Computed values

| crystal | symmetry | case | functional | result |
|---|---|---|---|---|
| beta-Cu2HgI4 | I-42m | +3% uniaxial strain along [001], other dimensions held | DFT-r2SCAN | lowest optical-branch frequency at the BZ center (negative for an imaginary mode) 36.43 cm^-1 |
| double perovskite Ca₂MgWO₆ | - | - | derived from HSE06, and from the study of self-trapping (r2SCAN, with the carrier's self-interaction removed), with any spin-orbit correction | computed band gap (including any spin-orbit correction) minus the self-trapped electron level depth 3.39 eV |